Task: estimate the r²SCAN result for CaScPt2Ga2 (P-3m1, trigonal).
Answer: absorption cross section per particle volume (C_abs/V) for a small sphere immersed in water, 400 to 700 nm 19 μm²/μm³ and absorption cross section per particle volume (C_abs/V) for a small sphere immersed in water, 700 to 1350 nm 7.2 μm²/μm³

Q: What does r²SCAN+rVV10 give for C13H18N2O4 (Cc)?
A: The C11 is 11.8 GPa, the C12 is 9.0 GPa, the C13 is 11.4 GPa, the C22 is 24.1 GPa, the C23 is 9.0 GPa and the C33 is 29.5 GPa.